First-principles data

CdS [P42/mnm, tetragonal] by DFT (PBEsol) -> volume of the unit cell (8 atoms) 207.9 Å³
Ag by SCC-DFTB (tight binding) -> volume of the unit cell (4 atoms) 77.04 Å³, volume per atom 19.26 Å³